crystal, space group, functional, result
zinc thioaluminate (ZnAl2S4), "R-3m, #166", rVV10, unit cell volume (hexagonal axes) 433.0 Å³; number of formula units Z 3
RbCuF4, P4/nmm, r²SCAN, unit cell volume (Z = 4) 347.0 Å³; volume per atom 14.46 Å³
In3Al2GaS3Se3, "Cm, #8", PET-OMat-S+D3(BJ) (machine-learned potential), unit cell volume (Z = 4) 1206 Å³
SnGeO4, "P-421m, #113", rigid-ion Morse (force field), unit cell volume 127.5 Å³; number of formula units Z 2; volume per atom 10.63 Å³
NaRuGe4, "I4/mcm, #140", r²SCAN, unit cell volume (24 atoms) 475.9 Å³; volume per atom 19.83 Å³
aluminum antimonate (AlSbO4), "Cmmm, #65", HSE12, unit cell volume 120.7 Å³; number of formula units Z 2; volume per atom 10.06 Å³
MgSc2SiSe6, "P-1, #2", r2SCAN+rVV10, unit cell volume 489.0 Å³; number of atoms in the cell 20
NdFe4B4, "P42/n, #86", GGA-PBE, unit cell volume (18 atoms) 189.2 Å³; volume per atom 10.51 Å³
NbMoS4, "P-6m2, #187", PBE+D3(BJ), unit cell volume (6 atoms) 107.6 Å³
NaVO(PO4), P21/c, r²SCAN, unit cell volume (32 atoms) 351.4 Å³; volume per atom 10.98 Å³
CdBePH, "P3m1, #156", r²SCAN, unit cell volume 54.00 Å³; number of formula units Z 1
Tl3SrBr5, P41, r2SCAN+rVV10, unit cell volume (36 atoms) 1169 Å³